Simulation summary

We ran r2SCAN+rVV10 on Ag2CuPTe4 [I-4] and found that its lattice vibrational entropy at 50 K is 79.2 J/(mol K), its lattice vibrational entropy at 100 K is 164.8 J/(mol K), its lattice vibrational entropy at 200 K is 281.6 J/(mol K), its lattice vibrational entropy at 298 K is 356.8 J/(mol K), its lattice vibrational entropy at 600 K is 492.8 J/(mol K) and its lattice vibrational entropy at 1000 K is 594.4 J/(mol K).

When Cs₂KTe₃ [Cmcm] is calculated with r2SCAN+rVV10, the distance to the convex hull is 79 meV per atom, the cohesive energy per atom is 2.66 eV/atom, the DOS(EF) is 0.31 per eV per atom, the unrenormalised electronic heat capacity coefficient is 4.44 mJ/(mol K²), the calculated density is 4.01 g/cc and the formation enthalpy with spin-orbit coupling is -0.992 eV/atom.

We ran r2SCAN, harmonic on ordered Sr₀.₇₅Ca₀.₂₅O [Pm3̄m] and found that its ratio of upper to lower edge energy of the lowest-energy phonon gap with the r2SCAN meta-GGA (taken as 1 if gapless) is 1, its zero-point energy (r2SCAN) is 43.0 meV per atom and its S_vib(298 K, r2SCAN) is 53.4 J/(mol K).

When AlAuHf [F4̄3m] is calculated with r²SCAN, the lattice vibrational entropy at 50 K is 10.5 J/(mol K), the lattice vibrational entropy at 100 K is 34.2 J/(mol K), the lattice vibrational entropy at 200 K is 73.2 J/(mol K), the lattice vibrational entropy at 298 K is 100.2 J/(mol K), the lattice vibrational entropy at 600 K is 150.9 J/(mol K) and the lattice vibrational entropy at 1000 K is 188.7 J/(mol K).

We ran r2SCAN+rVV10 on Br₆Cs₂IP [Fm3̄m] and found that its distance to the convex hull is 86 meV per atom, its cohesive energy per atom is 2.50 eV/atom, its DOS(EF) is 0.10 per eV per atom, its unrenormalised electronic heat capacity coefficient is 2.4 mJ/(mol K²), its calculated density is 4.16 g/cc and its formation enthalpy with spin-orbit coupling is -0.957 eV/atom.

We ran r2SCAN+DMFT at 600 K with a fixed double counting on C₃Ta₂V₂ [C2/m] and found that its minimum of the magnetic-ion character at the VBM and at the CBM (DMFT, 0 if gapless or if the gap is set by a wide band) is 0.00 % and its electronic heat capacity coefficient by DMFT is 9.31 mJ/(mol K²).

We ran PBEsol+DMFT on C₂RhY [Amm2] and found that its Sommerfeld coefficient γ is 1.844 mJ/(mol K²).

When NiSi₃Ta₂ [Fmmm] is calculated with PBEsol+DMFT, the Sommerfeld coefficient γ is 6.810 mJ/(mol K²).

We ran r²SCAN on AlAu₆Ba₂Ga [C2/m] and found that its distance to the convex hull is 47 meV per atom, its cohesive energy per atom is 3.73 eV/atom, its DOS(EF) is 0.34 per eV per atom, its unrenormalised electronic heat capacity coefficient is 7.9 mJ/(mol K²), its calculated density is 10.47 g/cc and its formation enthalpy with spin-orbit coupling is -0.622 eV/atom.

We ran r2SCAN+rVV10 on ErKS₂ [R3̄m] and found that its isochoric heat capacity CV at T = 50 K is 26.8 J/(mol K), its isochoric heat capacity CV at T = 100 K is 60.4 J/(mol K), its isochoric heat capacity CV at T = 200 K is 86.4 J/(mol K), its isochoric heat capacity CV at T = 298 K is 93.2 J/(mol K), its isochoric heat capacity CV at T = 600 K is 98.0 J/(mol K) and its isochoric heat capacity CV at T = 1000 K is 99.2 J/(mol K).

We ran r²SCAN on Y3Sc [P-6m2] and found that its distance to the convex hull is 40 meV per atom, its cohesive energy per atom is 4.06 eV/atom, its DOS(EF) is 0.79 per eV per atom, its unrenormalised electronic heat capacity coefficient is 7.48 mJ/(mol K²) and its calculated density is 4.10 g/cc.

When Co₃Si₄Zr₂ [Cmce] is calculated with r²SCAN, the distance to the convex hull is 21 meV per atom, the cohesive energy per atom is 5.64 eV/atom, the DOS(EF) is 0.46 per eV per atom, the unrenormalised electronic heat capacity coefficient is 9.72 mJ/(mol K²) and the calculated density is 6.55 g/cc.